According to r²SCAN, Eu$_2$ZnP$_2$ (Cmc2$_1$) has a total magnetic moment of 14.0 μB per formula unit.

According to r²SCAN, ZrPtGe (Pnma) has a magnetic moment of 0.00 μB per formula unit.

At the r2SCAN+U level, NaNiPdO$_4$ (Imma) shows a net magnetic moment of 1.00 μB per formula unit.

At the HSE level, zinc cyanamide (R3m) shows a net magnetic moment of 0.00 μB per formula unit.

According to r²SCAN, Sr$_7$Pb$_3$N$_2$ (Cmmm) has a net magnetic moment of 0.00 μB/formula unit.

According to r²SCAN, ilmenite-type TiSnO3 (R-3) has a net moment of 0.00 μB/formula unit.

According to GGA-PBE, Hf(SeO3)2 (P21/c) has a net magnetic moment of 0.00 μB/formula unit.

At the r2SCAN+rVV10 level, CuSn$_2$As$_3$ (Cc) shows a total spin moment of 0.00 μB per formula unit.

At the rev-vdW-DF2 level, rutile molybdenum dioxide (P4$_2$/mnm) shows a total magnetic moment of 1.88 μB/formula unit.

At the r²SCAN level, Zn4BeS5 (I-4m2) shows a total spin moment per formula unit of 0.00 μB.

At the r²SCAN level, CuInGaO4 (P21/m) shows a total magnetic moment of 0.00 μB per formula unit.

According to GGA-PBE, LuMg2Ir2Ga3 (P-6m2) has a net moment of 0.00 μB/formula unit.

At the r²SCAN level, La$_3$Nb$_2$N$_6$ (I4/mmm) shows a total spin moment of 0.00 μB per formula unit.

At the PBE+rVV10L level, AgCoGaO3 (Pmn21) (remark: another spin order may be lower) shows a magnetic moment per formula unit of 3.09 μB.

According to r²SCAN, GdRu$_3$B$_2$ (P6/mmm) has a magnetic moment of 6.50 μB per formula unit.

According to HSE, Sr3AlN3 (P63/m) has a magnetic moment per formula unit of 0.00 μB.